Calculated properties

Compound, Space group, Case, Theory, Result
Zr5Se4, I4/m, -, MACE-MPA-0 (machine-learned potential), lowest Γ-point phonon frequency excluding acoustic modes (imaginary reported as negative) 83.37 cm^-1
Y4AsP2Se, P2/m, +1.5% (001) biaxial strain, PET-OMat-S (machine-learned potential), lowest Γ-point phonon frequency excluding acoustic modes (imaginary reported as negative) 97.17 cm^-1
Tl2HSCl, P4mm, -, hybrid DFT (HSE06), lowest Γ-point phonon frequency excluding acoustic modes (imaginary reported as negative) -113.6 cm^-1
Ti3Cu4, I4/mmm, +0.5% uniaxial strain along [001], DFT (r2SCAN), lowest Γ-point phonon frequency excluding acoustic modes (imaginary reported as negative) 116.5 cm^-1
Rh2NiAl, P4/mmm, -, hybrid DFT (HSE06), lowest Γ-point phonon frequency excluding acoustic modes (imaginary reported as negative) 141.5 cm^-1
In2Al5P3As4, R3m, "ε_[0001] = -3%, uniaxial", DFT (PBEsol), lowest Γ-point phonon frequency excluding acoustic modes (imaginary reported as negative) 35.41 cm^-1; average ε_∞ 9.704; mean long-wavelength refractive index 3.115
In6WO12, R-3, -3% (0001) biaxial strain, DFT (PBEsol), lowest Γ-point phonon frequency excluding acoustic modes (imaginary reported as negative) 92.54 cm^-1; average ε_∞ 5.383; mean long-wavelength refractive index 2.320; optical birefringence (extraordinary minus ordinary) -0.077
TiAl, P4/mmm, with the lattice vectors of MnAl, DFT (r2SCAN), lowest Γ-point phonon frequency excluding acoustic modes (imaginary reported as negative) 398.6 cm^-1